Computed values

[r2SCAN+rVV10] Th₅Ge₄Te (space group #71): transport spin polarisation P_t (negative for minority spin) = 0.00 %, rms group velocity of electrons at the Fermi energy = 5.17 10⁵ m/s, minimum plasma frequency over all directions = 2.35 eV, bulk resistivity times mean free path, ρ_0λ = 26.6 10⁻¹⁶ Ω m², ρ × λ (best axis) = 19.7 10⁻¹⁶ Ω m², ρ × λ (worst-case axis) = 44.1 10⁻¹⁶ Ω m²